Simulation summary

CoPt (I41/amd) by r2SCAN meta-GGA → per-atom electron population of the occupied Co(3d) states 7.6, band center ε_3d − EF of occupied Co states -2.75 eV, per-atom electron population of the occupied Pt(5d) states 9.0, band center ε_5d − EF of occupied Pt states -3.86 eV
InMg4Sr5 (P4/mmm, #123) by r2SCAN meta-GGA → per-atom electron population of the occupied In(5s) states 1.7, band center ε_5s − EF of occupied In states -5.05 eV, per-atom electron population of the occupied In(5p) states 3.0, band center ε_5p − EF of occupied In states -1.10 eV
Nb2O13Se4 (Pc, #7) by r2SCAN meta-GGA → per-atom electron population of the occupied Nb(4d) states 2.6, normalized first moment of the occupied Nb 4d projected density of states about the VBM -4.28 eV, per-atom electron population of the occupied Se(4p) states 2.0, normalized first moment of the occupied Se 4p projected density of states about the VBM -5.18 eV, per-atom electron population of the occupied O(2p) states 4.8, normalized first moment of the occupied O 2p projected density of states about the VBM -3.02 eV
ZnCuRh2 (C2/m, #12) by r2SCAN meta-GGA → per-atom electron population of the occupied Rh(4d) states 8.4, band center ε_4d − EF of occupied Rh states -2.43 eV, per-atom electron population of the occupied Cu(3d) states 9.7, band center ε_3d − EF of occupied Cu states -2.71 eV, per-atom electron population of the occupied Zn(3d) states 10, band center ε_3d − EF of occupied Zn states -7.18 eV
CrEuF5 (P21/c, #14) by r²SCAN+U → per-atom electron population of the occupied F(2p) states 5.6, band center ε_2p − EF of occupied F states -6.65 eV
PuTlNa2Cl8 (P2/m, #10) by r²SCAN+U → per-atom electron population of the occupied Tl(6s) states 1.0, normalized first moment of the occupied Tl 6s projected density of states about the VBM -6.90 eV, per-atom electron population of the occupied Tl(6p) states 1.2, per-atom electron population of the occupied Pu(6d) states 1.7, per-atom electron population of the occupied Pu(5f) states 5.2, normalized first moment of the occupied Pu 5f projected density of states about the VBM -0.50 eV
GaAgGeO4 (I-4, #82) by r2SCAN meta-GGA → per-atom electron population of the occupied Ge(4s) states 0.5, normalized first moment of the occupied Ge 4s projected density of states about the VBM -7.97 eV, per-atom electron population of the occupied Ge(4p) states 1.0, normalized first moment of the occupied Ge 4p projected density of states about the VBM -4.84 eV, per-atom electron population of the occupied O(2p) states 5.0, normalized first moment of the occupied O 2p projected density of states about the VBM -3.31 eV
La6In2Ga (P-62m) by r2SCAN meta-GGA → per-atom electron population of the occupied In(5p) states 2.2, band center ε_5p − EF of occupied In states -1.05 eV, per-atom electron population of the occupied Ga(4s) states 1.2, band center ε_4s − EF of occupied Ga states -5.71 eV, per-atom electron population of the occupied Ga(4p) states 2.2, band center ε_4p − EF of occupied Ga states -1.16 eV